{"formula": "In2B2P3Sb", "sg": "R3m", "xc": "DFT (PBEsol)", "lowest zone-center optical phonon frequency (negative if imaginary) [cm-1]": 40.87}
{"formula": "4H-ZnS", "sg": "P63mc", "case": "-1.2% uniaxial strain along [11-20]", "xc": "DFT (PBEsol)", "lowest zone-center optical phonon frequency (negative if imaginary) [cm-1]": 54.77, "mean phonon thermal conductivity κph at a temperature of 300 K [W m⁻¹ K⁻¹]": 33.64, "κL (⊥ c, 300 K) [W m⁻¹ K⁻¹]": 33.72, "lattice contribution to the c-axis thermal conductivity at 300 K [W m⁻¹ K⁻¹]": 33.48, "Tr(κL)/3 at 300 K with zero isotopic mass variance [W m⁻¹ K⁻¹]": 37.91, "experiment": "unstrained ZnS (F-43m): thermal conductivity = 27 W/(m K) (m-ZnS grade); unstrained ZnS (wurtzite, P63mc): thermal conductivity = 27 W/(m K) (in the basal plane); unstrained ZnS (zincblende, F-43m): thermal conductivity = 26.4 W/(m K) (273 K, natural mineral)"}
{"formula": "Ca2GeI6", "sg": "R-3m", "case": "on the lattice of Sr2GeI6", "xc": "r²SCAN+D3(BJ)", "lowest zone-center optical phonon frequency (negative if imaginary) [cm-1]": -51.46}
{"formula": "CdHg2Zn2Te5", "sg": "R3m", "case": "on the lattice of MgHg2Zn2Te5", "xc": "PET-MAD-S 1.6 (machine-learned potential)", "lowest zone-center optical phonon frequency (negative if imaginary) [cm-1]": 19.01}
{"formula": "GaRh2Ti", "sg": "I4/mmm", "xc": "HISS", "lowest zone-center optical phonon frequency (negative if imaginary) [cm-1]": 152.2}
{"formula": "InNi2Y", "sg": "P63/mmc", "xc": "SevenNet-0 (machine-learned potential)", "lowest zone-center optical phonon frequency (negative if imaginary) [cm-1]": 71.04}
{"formula": "Hf3Pt2SSe9", "sg": "P3m1", "case": "+1% uniaxial strain along [1-100]", "xc": "r²SCAN+rVV10", "lowest zone-center optical phonon frequency (negative if imaginary) [cm-1]": 12.58}
{"formula": "PtPbS3Se", "sg": "C2/m", "xc": "DFT (PBEsol)", "lowest zone-center optical phonon frequency (negative if imaginary) [cm-1]": 43.18}